Within DD-r2SCANH, Cd2MgSbClI2 [No. 6] is found to have a calculated smallest direct gap of 2.077 eV.
BaSn2O2(OH)2 [P21/m] was studied in r2SCAN+rVV10, where its highest phonon frequency equals 3668 cm-1, its highest longitudinal phonon frequency at gamma equals 3668 cm-1, its mean phonon frequency equals 569 cm-1, its Debye temperature of the mean phonon frequency equals 1092 K, its widest phonon gap equals 2245 cm-1 and its zero point energy equals 105.9 meV/atom.
D03-ordered AlFe3 was studied in r²SCAN, where its volume equals 12.1 Å³/atom.
Within r2SCAN+rVV10 shifted to the HSE06 gap, CsTlAg2I4 [I222] is found to have a refractive index at long wavelengths of 2.13, an electronic permittivity of 4.52, a refractive index at 589 nm of 2.24, a birefringence at long wavelengths of 0.139, a birefringence at 589 nm of 0.156 and a Abbe number of 13.
Mn3Fe2SnP6O24 [No. 1] was studied in r2SCAN+U, where its net moment equals 0.14 μB/atom.
Within r2SCAN+rVV10, VNb3Te6 [No. 182] is found to have a shear modulus of 49.0 GPa, a Young's modulus of 118 GPa, a Poisson ratio of 0.20, a density of 7.37 g/cm³, a hydrostatic bulk modulus of 65.4 GPa and a universal anisotropy index of 0.24.
Within r²SCAN, NiSrAs2 [No. 63] is found to have an absorption of a small sphere in water (400 to 700 nm) of 22 μm²/μm³ and an absorption of a small sphere in water (700 to 1350 nm) of 7.3 μm²/μm³.
Ta2CoNi3 [R-3m] was studied in r²SCAN, where its density of states within about 0.4 eV of the Fermi level equals 1.119 states/eV per atom and its highest zone-centre vibration of the computed cell equals 404.6 cm⁻¹.
Within MS0, Ga2Y2Ge2N [No. 139] is found to have a density of states within about 0.2 eV of the Fermi level of 0.351 states/eV per atom.
Within HSE, Y6Bi5Sb [C2/m] is found to have a calculated band gap of 0.00 eV.
Within r²SCAN, Zn16NiSc2 [No. 160] is found to have an absorption of a small sphere in water (400 to 700 nm) of 12 μm²/μm³ and an absorption of a small sphere in water (700 to 1350 nm) of 5.1 μm²/μm³.
Within r²SCAN, brownmillerite In2Ba2O5 is found to have a thermal pressure at 300 K (a) of 3.5 MPa/K, a thermal pressure at 300 K (b) of 2.5 MPa/K and a thermal pressure at 300 K (c) of 3.0 MPa/K.
ScMnBa2O6 [No. 225] was studied in HSE, where its sizes of the largest moments within atomic spheres (Mn) equals 2.56 μB and its sizes of the largest moments within atomic spheres (O) equals 0.18 μB.
Within r2SCAN+rVV10, Bi3Th5 [No. 193] is found to have a plasma frequency of 2.77 eV, a rms Fermi velocity of 2.73 ×10⁵ m/s, a resistivity times mean free path of 21.1 ×10⁻¹⁶ Ω m², a lowest plasma frequency of 2.14 eV, a highest plasma frequency of 3.72 eV and a resistivity times mean free path along best axis of 13.8 ×10⁻¹⁶ Ω m².
Within PET-OMat-S (machine-learned potential), SnGaCuSe4 [No. 82] (with the lattice vectors of CuAlSnSe4) is found to have a lowest optical phonon at the zone centre (negative if imaginary) of 64.36 cm⁻¹.
Within r²SCAN, Pt5Y3 [No. 65] is found to have a volume of 19.4 Å³/atom.